DFT results

We ran GGA-PBE on orthorhombic ZrNiSi$_2$ (space group Pmn2$_1$, orthorhombic) and found that its conventional cell volume (Z = 2) is 115.8 Å³ and its volume per atom is 14.48 Å³.
When tetragonal RaBe$_2$As$_2$ (space group I4/mmm, tetragonal) is calculated with GGA-PBEsol, the cell volume (Z = 2) is 199.1 Å³ and the volume per atom is 19.91 Å³.
When Bi2ZrO6 (space group P312) is calculated with r²SCAN, the cell volume V is 131.5 Å³ and the number of formula units Z is 1.
We ran SevenNet-0 (machine-learned potential) on palmierite-type Ba$_3$Nb$_2$O$_8$ and found that its volume of the conventional unit cell (hexagonal axes, Z = 3) is 711.4 Å³ and its volume per atom is 18.24 Å³.
When NaCl is calculated with CHGNet 0.3.0 (machine-learned potential), the unit cell volume is 184.8 Å³ and the number of atoms in the cell is 8.
We ran r²SCAN on Pr3Pt8Ga3 (space group Immm) and found that its unit cell volume is 544.6 Å³ and its number of atoms in the cell is 28.
We ran r²SCAN on alpha-CoSO$_4$ and found that its unit cell volume is 264.8 Å³ and its number of atoms in the cell is 24.
When hexagonal CuZnAs (space group P6$_3$mc, hexagonal) is calculated with GGA-PBEsol, the unit cell volume is 104.8 Å³, the number of formula units Z is 2 and the volume per atom is 17.46 Å³.
We ran r²SCAN on Th2Tc3Ga (space group Cmcm) and found that its unit cell volume (Z = 4) is 467.3 Å³.
When orthorhombic CoNi$_2$CuAl$_4$ (space group Pmmm, orthorhombic) is calculated with GGA-PBE, the unit cell volume is 98.11 Å³ and the number of formula units Z is 1.
When hexagonal AlTaN$_2$ (space group P6$_3$/mmc, hexagonal) is calculated with r²SCAN, the volume of the conventional unit cell (Z = 2) is 75.28 Å³.
When cubic Cs (space group Im$\bar{3}$m, cubic) is calculated with r²SCAN0, the cell volume (2 atoms) is 249.6 Å³ and the volume per atom is 124.8 Å³.
When monoclinic K$_2$PdO$_3$ (space group C2/m, monoclinic) is calculated with HSE, the conventional cell volume (24 atoms) is 334.7 Å³.
When orthorhombic Y$_2$Ni$_5$Si$_4$ (space group Fmmm, orthorhombic) is calculated with r²SCAN, the unit cell volume (Z = 4) is 643.3 Å³ and the volume per atom is 14.62 Å³.
When Zn3S2Se (space group P3m1) is calculated with GGA-PBEsol, the cell volume (6 atoms) is 121.6 Å³.
When tetragonal V$_2$MnNi$_9$ (space group P4/mmm, tetragonal) is calculated with r²SCAN, the unit-cell volume is 131.9 Å³ and the number of formula units Z is 1.